## HfZrGe$_{2}$Se$_{8}$ in P2, no. 3
PBE results
cell volume V: 364.0 Å³
number of formula units Z: 1

## Zr$_{6}$C in P-31m, no. 162
MACE-MPA-0 (machine-learned potential) results
unit-cell volume (7 atoms): 145.9 Å³

## Mg$_{2}$RhSi in P6$_{3}$/mmc, no. 194
r2SCAN results
unit cell volume (Z = 2): 133.4 Å³

## IrNiGeSi in Pmm2, no. 25
PBEsol results
volume of the unit cell: 52.37 Å³
number of formula units Z: 1

## PdSnSb$_{2}$ in R3m, no. 160
PBEsol results
unit-cell volume (hexagonal axes): 366.3 Å³
number of atoms in the cell: 12

## Pb$_{3}$Sn$_{2}$Se$_{2}$Te$_{3}$ in C2/m, no. 12
HISS results
volume of the unit cell (20 atoms): 624.4 Å³
volume per atom: 31.22 Å³

## CsNaH$_{2}$I$_{4}$ in I422, no. 97
MS0 results
volume of the conventional unit cell: 612.4 Å³
number of formula units Z: 2
volume per atom: 38.27 Å³

## Hf$_{6}$Zr$_{3}$N in Cmc2$_{1}$, no. 36
r2SCAN results
unit cell volume (Z = 4): 832.4 Å³

## MgZn3O4 in Cm
PW91 results
volume of the unit cell: 197.4 Å³
number of atoms in the cell: 16

## Ni$_{2}$PtSi in Pmma, no. 51
r2SCAN results
remark: doubtful: the cell's symmetry or starting geometry may have kept it from a lower structure
conventional cell volume: 95.46 Å³
number of atoms in the cell: 8

## Li$_{2}$CaF$_{4}$ in P4/nmm, no. 129
r2SCAN results
cell volume V: 148.8 Å³
number of atoms in the cell: 14

## KYCdTe3 in P63mc
r2SCAN+rVV10 results
cell volume V: 419.6 Å³
number of atoms in the cell: 12
volume per atom: 34.97 Å³